{"formula": "Pt5Se4", "sg": "P21/c", "xc": "r2SCAN", "density [g/cm³]": 12.69, "energy above competing phases [meV/atom]": -39, "cohesive energy [eV/atom]": 4.65, "states at Fermi level [per eV per atom]": 0.31, "experimental value": "density = 12.98 g/cm³ (X-ray density, X-ray diffraction)"}
{"formula": "non-crystalline Al0.61Ti0.29La0.1Ox", "xc": "r2SCAN+rVV10", "remark": "a learned potential made the glass", "density [g/cm³]": 3.899, "Young's modulus [GPa]": 133.335, "mean coordination of the cations": 5.237, "mean bond length [Å]": 1.958, "formation energy [eV/atom]": -3.317}
{"formula": "Nb", "sg": "Pm-3m", "case": "no spin", "xc": "r2SCAN", "density [g/cm³]": 8.47, "cohesive energy [eV/atom]": 6.38, "states at Fermi level [per eV per atom]": 1.454, "experimental value": "Nb (Im-3m): cohesive energy = 7.57 eV per atom (tabulated as surface binding energy, taken equal to cohesive energy); Nb (bcc, Im-3m): density = 8.6 g/cm³ (293 K)"}
{"formula": "ThZr5Ni2", "sg": "Cm", "xc": "r2SCAN", "density [g/cm³]": 7.99, "energy above competing phases [meV/atom]": 47, "cohesive energy [eV/atom]": 5.64, "states at Fermi level [per eV per atom]": 0.93}